Computed values

formula & space group & system & method & remark & result \\
\hline
rhombohedral Bi & - & - & r2SCAN+rVV10, with independent particles & - & film k at 193 nm 1.37; index of refraction of the film at 193 nm 0.97 \\
Pt2AgGa2 & P4/mbm & - & DFT-r2SCAN & - & ΔH$_{f}$ -0.5 eV atom⁻¹ \\
Na2C2O4N8·3H2O & C2 & - & DFT-r2SCAN & signs depend on the cell's orientation & Pockels tensor component r$_{41}$ 2.04 pm/V; Pockels tensor component r$_{52}$ 1.75 pm/V; Pockels tensor component r$_{61}$ -1.57 pm/V; Pockels tensor component r$_{43}$ -1.18 pm/V; Pockels tensor component r$_{22}$ 1.13 pm/V; Pockels tensor component r$_{63}$ 0.98 pm/V \\
Ni$_{6}$RhIr & P$\bar{6}$m2 & - & DFT-r2SCAN & - & number of 3d electrons per nickel atom in filled states 8.7; barycentre of the filled part of the Ni 3d band referenced to the Fermi energy -2.38 eV; number of 4d electrons per rhodium atom in filled states 8.4; barycentre of the filled part of the Rh 4d band referenced to the Fermi energy -3.17 eV; number of 5d electrons per iridium atom in filled states 8.1; barycentre of the filled part of the Ir 5d band referenced to the Fermi energy -3.58 eV \\
CaY5Zn6 & Cmmm & - & DFT-r2SCAN & - & N_3d(E$_{F}$) of Ca in states/(eV·Ca atom) 0.46; N_4d(E$_{F}$) of Y in states/(eV·Y atom) 1.12; N_3d(E$_{F}$) of Zn in states/(eV·Zn atom) 0.014 \\
TiCrMnIr & F$\bar{4}$3m & - & DFT-r2SCAN & - & imaginary part of the interband dielectric function at 3 eV 19; imaginary part of the interband dielectric function at 5 eV 13 \\
CdSeO$_{4}$·H$_{2}$O & P2$_{1}$/c & electron carriers & HSE06 + SOC & - & thermoelectric power (TEP) at 600 K with doping of 1e+18 per cubic centimetre -476 μV K⁻¹; thermoelectric power (TEP) at 600 K with doping of 1e+19 per cubic centimetre -281 μV K⁻¹; thermoelectric power (TEP) at 600 K with doping of 1e+20 per cubic centimetre -112 μV K⁻¹ \\
La$_{2}$SnPbO$_{2}$ & P4mm & - & MACE-MPA-0 (machine-learned potential) & - & volume per atom 23 Å3/atom \\